First-principles data

β-MoB2 in R-3m by r2SCAN → plasma energy 6.3 eV, root mean square Fermi speed 0.67 ×10⁶ m/s, states of both spins at Fermi level 0.30 per eV per atom, electron phonon coupling lambda 0.40, transport electron phonon coupling 0.44, phonon energy below which half of the transport coupling lies 28 meV
BaMnGe in P4/nmm by r2SCAN → rms displacement along one axis at 298 K (Ba) 0.106 Å, rms displacement along one axis at 298 K (Mn) 0.103 Å, rms displacement along one axis at 298 K (Ge) 0.099 Å